First-principles data

According to r2SCAN+D3(BJ), Se6 Sn1 Ta1 Ti1 in P3m1 ((10-10)-plane biaxial strain: -2%) has a lowest optical phonon at the zone centre (negative if imaginary) of 22.41 cm⁻¹.

According to r2SCAN, Ge1 O5 Sr3 in P-43m has a lowest optical phonon at the zone centre (negative if imaginary) of 93.63 cm⁻¹, a mean electronic relative permittivity of 3.213, a long-wavelength refractive index (mean over directions) of 1.792 and a birefringence (extraordinary less ordinary index) of 0.000.

According to PBEsol, As1 N1 O1 Th2 in P3m1 has a lowest optical phonon at the zone centre (negative if imaginary) of 93.13 cm⁻¹.

At the PET-OMAD-S (machine-learned potential) level, Sr2Mg2SiGe in P21/m shows a lowest optical phonon at the zone centre (negative if imaginary) of 77.70 cm⁻¹.

According to r2SCAN, rhombohedral double perovskite Ba2BiTaO6 (biaxially strained by +2% in the (10-10) plane, cell otherwise fixed) has a lowest optical phonon at the zone centre (negative if imaginary) of -37.85 cm⁻¹, a mean electronic relative permittivity of 5.148 and a long-wavelength refractive index (mean over directions) of 2.269.

According to HSE06+D3(BJ), Cu1 Te2 Y1 in R3m has a lowest optical phonon at the zone centre (negative if imaginary) of 12.05 cm⁻¹.

According to HSE06, L12 TaRh3 has a lowest optical phonon at the zone centre (negative if imaginary) of 127.2 cm⁻¹.

According to HSE06, FeN2 in Pnnm (on the lattice of RuN2) (remark: doubtful) has a lowest optical phonon at the zone centre (negative if imaginary) of -1122 cm⁻¹.

At the PBEsol level, Co1 Mn1 Se4 Zn2 in P-42m (uniaxially strained by +0.75% along [001]) (remark: doubtful) shows a lowest optical phonon at the zone centre (negative if imaginary) of 57.73 cm⁻¹.

At the PBEsol level, Nb2 Ni1 Si2 in Immm shows a lowest optical phonon at the zone centre (negative if imaginary) of 122.2 cm⁻¹.

According to LDA, antiperovskite Ca3SnO in Pm-3m (+0.75% biaxial strain in the (110) plane) has a lowest optical phonon at the zone centre (negative if imaginary) of 113.4 cm⁻¹.

At the r2SCAN level, Cl4 Rb1 S1 Ta1 in C2 (biaxially strained by +2% in the (010) plane, cell otherwise fixed) shows a lowest optical phonon at the zone centre (negative if imaginary) of 36.99 cm⁻¹, a mean electronic relative permittivity of 3.110 and a long-wavelength refractive index (mean over directions) of 1.763.

At the r2SCAN+D3(BJ) level, S2 Sb2 Se1 in R-3m shows a lowest optical phonon at the zone centre (negative if imaginary) of 55.21 cm⁻¹.

According to PET-OMAD-S (machine-learned potential), AgSO4 (silver(II) sulfate) in P-1 ((010)-plane biaxial strain: +3%) has a lowest optical phonon at the zone centre (negative if imaginary) of 60.68 cm⁻¹.

At the PET-OMAD-S (machine-learned potential) level, Pb3ZnSeTe3 in Amm2 shows a lowest optical phonon at the zone centre (negative if imaginary) of 27.92 cm⁻¹.

According to r2SCAN, LiHS in Ama2 (on the lattice of LiHSe) has a lowest optical phonon at the zone centre (negative if imaginary) of 123.4 cm⁻¹, a mean electronic relative permittivity of 2.755 and a long-wavelength refractive index (mean over directions) of 1.660.